First-principles data

monolayer HfS2 on IrTe2
functional: r²SCAN+rVV10
unrelaxed work of adhesion: 0.275 J m⁻²
monolayer–substrate separation: 3.34 Å
work function Φ of the contact: 5.13 eV